Compound; Symmetry; Functional; Result
scandium niobium vanadium phosphide ScNbV₂P₂; I4mm; r²SCAN+SOC; volume of the unit cell (Z = 2) 175.6 Å³
TeSO₆; C2/m; r²SCAN+D4; "unit cell volume 406.7 Å³; number of formula units Z 4; volume per atom 12.71 Å³"
Ga₃PAsSb; Cm; MS2; unit cell volume (Z = 2) 281.5 Å³
orthorhombic NiSi; Pnma; AM05; unit-cell volume (8 atoms) 93.77 Å³
LiInHPO₃; C2; r²SCAN+rVV10; unit cell volume (28 atoms) 390.6 Å³
Hf₃Sn intermetallic; Pm-3m; N12; unit cell volume (Z = 1) 83.82 Å³
Y₆Pd₂LiAg₃ intermetallic; I4mm; MACE-MPA-0 (machine-learned potential); "unit cell volume 566.1 Å³; number of formula units Z 2; volume per atom 23.59 Å³"
Ag3PdGaO4; P-3m1; r2SCAN meta-GGA; "volume of the unit cell 237.8 Å³; number of atoms in the cell 18"
MgSn2ZnO4; P4/nmm; PBE+D3(BJ); "volume of the unit cell (16 atoms) 235.0 Å³; volume per atom 14.69 Å³"
lutetium tantalum oxide LuTaO₄; I4₁/a; r²SCAN+rVV10; "unit cell volume 281.0 Å³; number of formula units Z 4"
calcium rhodium germanide CaRhGe; Pnma; r2SCAN meta-GGA; "unit cell volume 226.4 Å³; number of formula units Z 4"
RuInPb intermetallic; Imma; HSE06 hybrid DFT; volume of the unit cell (12 atoms) 266.8 Å³